Simulation summary

formula; space group; method; inverse range of the screening [Å⁻¹]
IrN2; P21/c; a fit to the RPA's screening (on r²SCAN's bands); 1.58
Ba2Sc2O5; Ima2, orthorhombic; a fit to the RPA's screening (on r²SCAN's bands); 1.37
BaCl2; P42/mnm, tetragonal; a fit to the RPA's screening (on r²SCAN's bands); 1.20
Mg2ZnS3; Cmc21, orthorhombic; a fit to the RPA's screening (on r²SCAN's bands); 1.22